Compound	Symmetry	Functional	Energy above the convex hull [meV/atom]	Atomization energy per atom [eV atom⁻¹]	Mass density [g cm⁻³]	DFT+SOC formation energy [eV atom⁻¹]
SnSr₂BaCl₈	Pmmm	r2SCAN+rVV10	35	4.17	3.44	-2.494
Sn₂MnSbSe₅	Cmc2₁	r2SCAN+rVV10	66	3.42	5.83	-0.448